DFT results

At the DFT-HSE06 level, HfSn2PtS8 (C2/m) shows a computed band gap of 1.62 eV. At the DFT-HSE06 level, Al_Si in tetragonal SiSe₂ (I4/mcm) shows a transition level above valence band (0/-1) of 0.55 eV and a transition level below conduction band (0/-1) of 1.95 eV. According to DFT-r2SCAN, hexagonal RhGa₂Al₆ intermetallic (P6̄2m) has a mean Bader basin volume (Rh) of 33.1 Å³, a mean Bader basin volume (Ga) of 25.7 Å³ and a mean Bader basin volume (Al) of 10.2 Å³. According to r2SCAN with HSE06 band edges, the crystalline Cr₃Au–Al₂O₃ interface (remark: a learned potential made the glass; doubtful) has a hole barrier of 4.37 eV.